Simulation summary

According to HISS, tetragonal Fe7Co3PdNi3 (P4mm, No. 99) (remark: another spin order may be lower) has a magnetic moment per formula unit of 30.03 μB.

At the vdW-DF-cx level, orthorhombic Ni2MnFe (Pmm2, No. 25) (remark: another spin order may be lower) shows a magnetic moment of 5.04 μB per formula unit.

At the GGA-PBE level, Ho3Al10 (Immm) (remark: 4f moments left out) shows a total magnetic moment of 0.00 μB per formula unit.

At the GGA-PBEsol level, TiVO4 (I-4m2) shows a total magnetic moment per formula unit of 0.96 μB.

According to r2SCAN+rVV10, tetragonal GaTiSbO6 (P4_2nm, No. 102) has a total magnetic moment per formula unit of 0.00 μB.

According to WC, tetragonal SrLiMnAs2 (I-4m2, No. 119) (remark: another spin order may be lower) has a total spin moment per formula unit of 3.79 μB.

According to r2SCAN+U, K2Cr3Cl2F6 (P21/c) has a total magnetic moment of 0.00 μB per formula unit.

At the r²SCAN level, spinel Ni2GeO4 shows a total spin moment of 0.00 μB/formula unit.

According to HSE06, rhombohedral CuAuSc2O4 (R-3m, No. 166) has a total magnetic moment per formula unit of 0.00 μB.

According to r2SCAN+U, Ruddlesden-Popper Sr3Co2O7 has a total spin moment of 6.0 μB per formula unit.

According to LDA, tetragonal RhPb3 (I-42m, No. 121) has a total magnetic moment of 0.00 μB/formula unit.

At the r²SCAN level, cubic Eu2HgIn (Fm-3m, No. 225) (remark: another spin order may be lower) shows a total spin moment of 13.96 μB/formula unit.

At the LDA level, orthorhombic Fe2CoAu (Pmmm, No. 47) (remark: another spin order may be lower) shows a net moment per formula unit of 7.0 μB.

At the v2-sregTM level, orthorhombic Ti5VFe6 (Immm, No. 71) shows a net magnetic moment of 0.05 μB per formula unit.

According to r2SCAN+rVV10, monoclinic Sn5Se6 (C2/m, No. 12) has a total spin moment per formula unit of 0.00 μB.

At the r2SCAN+D4 level, rhombohedral Ge5Te4S (R3m, No. 160) shows a magnetic moment of 0.00 μB/formula unit.

At the r²SCAN level, trigonal Ba7Ru16VO48 (P31m, No. 157) (remark: the magnetic order is undecided) shows a total spin moment per formula unit of 3.00 μB.

According to r2SCAN+D3(BJ), monoclinic CuGeO3 (C2/m, No. 12) (remark: not the ground state) has a net moment of 1.0 μB/formula unit.

At the r²SCAN level, cubic Sr2HfSiO6 (Fm-3m, No. 225) shows a total magnetic moment per formula unit of 0.00 μB.

At the LDA level, monoclinic Zr3Rh6Fe2Co (C2/m, No. 12) (remark: not the ground state) shows a magnetic moment of 4.73 μB per formula unit.

According to r²SCAN, cubic ZnMn (Pm-3m, No. 221) (remark: other calculations of this phase find no net moment) has a magnetic moment of 3.82 μB per formula unit.

At the r²SCAN level, orthorhombic NdNiAl2 (Cmcm, No. 63) (remark: 4f moments left out) shows a net magnetic moment of 0.00 μB per formula unit.

At the HSE06 level, BaLaSbSe (R3m) shows a total magnetic moment per formula unit of 0.00 μB.

According to r²SCAN, rhombohedral Rb10Au4S (R-3m, No. 166) has a total spin moment of 2.51 μB/formula unit.